Calculated properties

BaMg$_{2}$Bi$_{2}$ (P$\bar{3}$m1, trigonal); r2SCAN+rVV10; avg. on-site spring constant k of Ba 56 N/m; avg. on-site spring constant k of Mg 58 N/m; avg. on-site spring constant k of Bi 83 N/m
InMoO$_{4}$ (P$\bar{3}$m1, trigonal), (10$\bar{1}$2) surface plane, O-terminated, with O beneath, from the bulk band edges; r2SCAN+U; conduction band minimum below the vacuum level 3.59 eV
amorphous Ta–Ti–Sr–O (21.4 at.% Ta, 5.9 at.% Ti, 3.7 at.% Sr and 69 at.% O); r2SCAN+rVV10 (remark: a learned potential made the glass); volumetric mass density 6.703 g/cm³; modulus of elasticity 88.069 GPa; avg. CN of cations 5.869; bond length averaged over all bonds 2.046 Å; energy of formation ΔE$_{f}$ -3.128 eV/atom
C5H12O4 (I-4), at 2 GPa; HSE06+D3; calculated bandgap 6.94 eV
nickel(III) phosphate (P21/c); hybrid DFT (HSE06); magnitude of the largest Ni magnetic moment within atomic spheres 2.08 μ_B; magnitude of the largest O magnetic moment within atomic spheres 0.15 μ_B
FePt$_{5}$ (Amm2, orthorhombic); DFT (r2SCAN); free-carrier plasma frequency 5.64 eV; √⟨v_F²⟩ 4.70 ×10⁵ m/s; figure of merit ρ$_{0λ}$ 8.34 ×10⁻¹⁶ Ω m²; minimum plasma energy ħω_p 4.40 eV; ħω_p (max) 7.20 eV; ρλ along the most favorable axis 5.06 ×10⁻¹⁶ Ω m²
YCu$_{9}$In$_{2}$ (R$\bar{3}$m, rhombohedral); DFT (r2SCAN); NN Cu–Cu separation 2.47 Å; minimum copper–indium bond distance d$_{min}$ 2.85 Å; minimum yttrium–copper bond distance d$_{min}$ 2.89 Å
MnIrCoAl (F-43m); hybrid DFT (HSE06); DOS within ~0.2 eV of E$_{F}$ 0.443 states/eV per atom; near-E$_{F}$ spin polarization -42.69 %; largest local spin magnetic moment μ$_{spin}$ 3.747 μ_B